When SrPtSn3 (I4mm) is calculated with DFT-r2SCAN, the ρλ along the worst axis is 23.7 ×10⁻¹⁶ Ω m². We ran DFT-r2SCAN on Sr3RuO6 (P21/c) and found that its ρλ along the worst axis is 239 ×10⁻¹⁶ Ω m² and its spin polarisation of the current is 100 %. When tetragonal zirconium tantalum vanadium germanide (ZrTaV2Ge2) (P4mm) is calculated with DFT-r2SCAN, the ρλ along the worst axis is 27.8 ×10⁻¹⁶ Ω m². When BaSrIr2N2 (P-4m2) is calculated with DFT-r2SCAN, the ρλ along the worst axis is 77.6 ×10⁻¹⁶ Ω m². We ran DFT-r2SCAN on monoclinic platinum germanide (Pt5Ge2) (C2/c) and found that its ρλ along the worst axis is 22.6 ×10⁻¹⁶ Ω m². When tetragonal nickel tin phosphide (Ni5SnP) (P4/mmm) is calculated with DFT-r2SCAN, the ρλ along the worst axis is 12.4 ×10⁻¹⁶ Ω m². We ran DFT-r2SCAN on SrCu5In2 (Immm) and found that its ρλ along the worst axis is 15.4 ×10⁻¹⁶ Ω m². We ran DFT-r2SCAN on rhombohedral titanium aluminum carbide (Ti3Al4C6) (R-3m) and found that its ρλ along the worst axis is 482 ×10⁻¹⁶ Ω m². When hexagonal potassium indium sulfide (K6InS4) (P63mc) is calculated with r2SCAN+rVV10, the ρλ along the worst axis is 214 ×10⁻¹⁶ Ω m². When Sc6Cu2Au (Immm) is calculated with DFT-r2SCAN, the ρλ along the worst axis is 32.4 ×10⁻¹⁶ Ω m² and the spin polarisation of the current is -2 %. We ran DFT-r2SCAN on orthorhombic intermetallic YScCo2Ga (Imm2) and found that its ρλ along the worst axis is 36.6 ×10⁻¹⁶ Ω m². We ran r2SCAN+rVV10 on rhombohedral palladium gold telluride (Pd3AuTe6) (R3) and found that its ρλ along the worst axis is 22.7 ×10⁻¹⁶ Ω m². When tetragonal intermetallic Sr2AuZn4Al3 (P-4m2) is calculated with DFT-r2SCAN, the ρλ along the worst axis is 19.7 ×10⁻¹⁶ Ω m². We ran r2SCAN+rVV10 on monoclinic intermetallic Ca2In5Bi5 (C2/m) and found that its ρλ along the worst axis is 78.3 ×10⁻¹⁶ Ω m². When tetragonal lanthanum copper aluminum germanide (LaCu2AlGe) (P4/nmm) is calculated with DFT-r2SCAN, the ρλ along the worst axis is 19.4 ×10⁻¹⁶ Ω m². When orthorhombic intermetallic Y2Ga3Al (Fmmm) is calculated with DFT-r2SCAN, the ρλ along the worst axis is 21.4 ×10⁻¹⁶ Ω m².